First-principles data

formula & space group & case & theory & κ_L,a [W/(m·K)] & LTC along the b-axis [W/(m·K)] & c-axis phonon thermal conductivity k_ph [W/(m·K)] \\
\hline
SeTe2Zn3 & Cc, No. 9 & T/K = 300 & r²SCAN+rVV10 & 11 & 10 & 11 \\